First-principles data

Q: What does TM give for trigonal BaMg2SbBi (space group P3m1, #156)?
A: The unit cell volume is 162.5 Å³, the number of atoms in the cell is 5 and the volume per atom is 32.50 Å³.

Q: What does DFT (r2SCAN) give for rhombohedral RbNa2Cu3P2 (space group R-3m, #166)?
A: The volume of the conventional unit cell (hexagonal axes, Z = 3) is 489.1 Å³.

Q: What does DFT-PBEsol give for trigonal Sc3Pd2Ni (space group P-3m1, #164)?
A: The conventional cell volume is 201.0 Å³, the number of atoms in the cell is 12 and the volume per atom is 16.75 Å³.

Task: estimate the DFT (r2SCAN) result for tetragonal SrAgIn2Ge (space group I4mm, #107).
Answer: unit cell volume (10 atoms) 248.5 Å³ and volume per atom 24.85 Å³